Calculated properties

crystal; space group; theory; result
Nb₂TaHfN₄; R3̄m, rhombohedral; MACE-MPA-0 (machine-learned potential); cell volume (hexagonal axes, Z = 3) 268.7 Å³
CdAgLiSiSe₃Te; P1, triclinic; optB88-vdW; "volume of the conventional unit cell 215.4 Å³; number of atoms in the cell 8"
Nb₃TaZr₂N₂; Imma, orthorhombic; DFT (PBEsol); "cell volume 480.0 Å³; number of atoms in the cell 32"
MgHgBeTe₃; Imm2, orthorhombic; DFT (PBEsol); "unit cell volume 355.2 Å³; number of formula units Z 2"
B2 MoW; -; PET-MAD-S 1.6 (machine-learned potential); "cell volume 31.81 Å³; number of formula units Z 1"
Al₂Mn; P4/mmm, tetragonal; DFT (PBEsol); "unit cell volume 46.71 Å³; number of formula units Z 1"
Ag2BeSnTe4; I-42m; HSE06 hybrid DFT; unit-cell volume (Z = 2) 484.5 Å³
Cs₂Si₂Se₅; C2/c, monoclinic; r2SCAN+rVV10; cell volume V (Z = 8) 2428 Å³
CuScSe2; I-42d; PBEsol+U; "unit cell volume 381.8 Å³; number of formula units Z 4"
PbNi(BO3)2; R-3; r2SCAN+U+rVV10; cell volume V (hexagonal axes, 30 atoms) 297.6 Å³
Si₃GeC₆; Cm, monoclinic; HSE06 hybrid DFT; "volume of the conventional unit cell (20 atoms) 200.2 Å³; volume per atom 10.01 Å³"
Al₂La₂Br; P6₃/mmc, hexagonal; DFT (PBEsol); "unit cell volume (Z = 2) 268.5 Å³; volume per atom 26.85 Å³"
Pb3Ga4O6(PO4)2; P321; r2SCAN meta-GGA; cell volume V (23 atoms) 305.4 Å³
LaYRh2; Pm; MACE-MPA-0 (machine-learned potential); "volume of the unit cell 91.27 Å³; number of formula units Z 1"
Al₃Ga₂PdMg₃; P6̄2m, hexagonal; HSE06 hybrid DFT; "unit cell volume 161.6 Å³; number of atoms in the cell 9; volume per atom 17.95 Å³"
Sn₃Mg; P6₃/mmc, hexagonal; PET-OMAD-S (machine-learned potential); "volume of the conventional unit cell (8 atoms) 198.8 Å³; volume per atom 24.85 Å³"
In₂ZrTi₃C₂; P3̄m1, trigonal; r2SCAN meta-GGA; "cell volume 254.4 Å³; number of formula units Z 2; volume per atom 15.90 Å³"
Pt₅ScP; P4/mmm, tetragonal; HSE06 hybrid DFT; volume of the conventional unit cell (Z = 1) 107.8 Å³
ZnCuIrSr; R3m, rhombohedral; optB88-vdW; "unit cell volume (hexagonal axes, 12 atoms) 259.4 Å³; volume per atom 21.62 Å³"
thortveitite-type cadmium pyrovanadate; -; r2SCAN meta-GGA; "volume of the unit cell (22 atoms) 312.1 Å³; volume per atom 14.19 Å³"
BaPd2Sn; R-3m; SCAN+rVV10; "unit cell volume (hexagonal axes) 305.1 Å³; number of formula units Z 3"
ReB4; P63/mmc; vdW-DF2; volume of the conventional unit cell (Z = 2) 84.00 Å³
YOCl (yttrium oxychloride); P4/nmm, tetragonal; DFT (PBEsol); volume of the conventional unit cell (6 atoms) 98.14 Å³
Mg2Zr3O8; C2/m; HSE06 hybrid DFT; unit cell volume (Z = 2) 335.6 Å³
Ag₃Au; P6₃/mmc, hexagonal; DFT (PBE); unit-cell volume (8 atoms) 141.9 Å³
wurtzite boron arsenide; P6₃mc, hexagonal; GFN1-xTB (tight binding); "unit cell volume 52.26 Å³; number of atoms in the cell 4"
Ir₄SbAs₃Se₄; R3, rhombohedral; r2SCAN meta-GGA; unit cell volume (hexagonal axes, Z = 3) 661.7 Å³
Ni3Au3Pd2; C222; PET-OMat-S (machine-learned potential); "cell volume 235.2 Å³; number of atoms in the cell 16"
NbTaN₂; Pmc2₁, orthorhombic; DFT (PBEsol); "conventional cell volume 101.1 Å³; number of formula units Z 2; volume per atom 12.64 Å³"
Al₅P₂Sb₃; R3m, rhombohedral; PBE0-1/3; "unit-cell volume (hexagonal axes) 761.0 Å³; number of atoms in the cell 30"
Sr₂GeO₄ (strontium orthogermanate); Fddd, orthorhombic; rigid-ion Morse (force field); "cell volume 932.0 Å³; number of atoms in the cell 56"
RuLa₂Ca; C2/m, monoclinic; r2SCAN meta-GGA; "unit cell volume 516.3 Å³; number of atoms in the cell 16"